Simulation summary

Crystal & Symmetry & Method & Result \\
\hline
MnPtTeO$_{6}$ & P-31c & r2SCAN+U & Mn-projected spin moment magnitude from a calculation with spin-orbit coupling 4.30 Bohr magnetons \\
Li3Pa3ZrSe8 & R-3m & DFT-r2SCAN & Pa-projected spin moment magnitude from a calculation with spin-orbit coupling 1.14 Bohr magnetons; Zr-projected spin moment magnitude from a calculation with spin-orbit coupling 0.44 Bohr magnetons \\
MnCuAuGa & F-43m & DFT-r2SCAN & Mn-projected spin moment magnitude from a calculation with spin-orbit coupling 4.00 Bohr magnetons; total spin moment M$_{spin}$ with spin–orbit coupling (SOC) 4.06 μB per formula unit \\
RaMoF$_{5}$ & P2$_{1}$2$_{1}$2$_{1}$ & r2SCAN+U & Mo-projected spin moment magnitude from a calculation with spin-orbit coupling 1.69 Bohr magnetons \\
YbZr$_{2}$F$_{11}$ & Ibam & DFT-r2SCAN & Yb-projected spin moment magnitude from a calculation with spin-orbit coupling 0.90 Bohr magnetons; total spin moment M$_{spin}$ with spin–orbit coupling (SOC) 0.92 μB per formula unit \\
Tl$_{3}$NpSn$_{2}$Se$_{6}$ & C2/m & r2SCAN+rVV10 & Np-projected spin moment magnitude from a calculation with spin-orbit coupling 2.88 Bohr magnetons; total spin moment M$_{spin}$ with spin–orbit coupling (SOC) 2.61 μB per formula unit \\
PuTa$_{4}$S$_{8}$ & C2/m & DFT-r2SCAN & Pu-projected spin moment magnitude from a calculation with spin-orbit coupling 4.56 Bohr magnetons \\
Ta$_{6}$VOs & I4/mmm & DFT-r2SCAN & V-projected spin moment magnitude from a calculation with spin-orbit coupling 1.01 Bohr magnetons; total spin moment M$_{spin}$ with spin–orbit coupling (SOC) 1.06 μB per formula unit \\
AgAuHF$_{6}$ & P1 & DFT-r2SCAN & Ag-projected spin moment magnitude from a calculation with spin-orbit coupling 0.54 Bohr magnetons \\
Na$_{2}$PbNiF$_{6}$ & C2/m & r2SCAN+U & Ni-projected spin moment magnitude from a calculation with spin-orbit coupling 1.74 Bohr magnetons \\
LiScPaSe$_{4}$ & Imma & r2SCAN+rVV10 & Pa-projected spin moment magnitude from a calculation with spin-orbit coupling 0.87 Bohr magnetons \\
Na$_{2}$CaPaF$_{8}$ & I-4m2 & DFT-r2SCAN & Pa-projected spin moment magnitude from a calculation with spin-orbit coupling 0.72 Bohr magnetons; total spin moment M$_{spin}$ with spin–orbit coupling (SOC) 0.87 μB per formula unit \\
V$_{3}$CrIr$_{4}$ & Cmmm & DFT-r2SCAN & Cr-projected spin moment magnitude from a calculation with spin-orbit coupling 2.24 Bohr magnetons; total spin moment M$_{spin}$ with spin–orbit coupling (SOC) 0.04 μB per formula unit \\
Tl$_{2}$Cr$_{2}$VSe$_{6}$ & C2/m & DFT-r2SCAN & Cr-projected spin moment magnitude from a calculation with spin-orbit coupling 2.91 Bohr magnetons; V-projected spin moment magnitude from a calculation with spin-orbit coupling 1.70 Bohr magnetons; total spin moment M$_{spin}$ with spin–orbit coupling (SOC) 7.21 μB per formula unit \\
Li$_{6}$Pu$_{2}$O$_{7}$ & P-1 & r2SCAN+U & Pu-projected spin moment magnitude from a calculation with spin-orbit coupling 3.31 Bohr magnetons \\
CrPt$_{2}$Si$_{3}$ & Pmc2$_{1}$ & DFT-r2SCAN & Cr-projected spin moment magnitude from a calculation with spin-orbit coupling 0.64 Bohr magnetons \\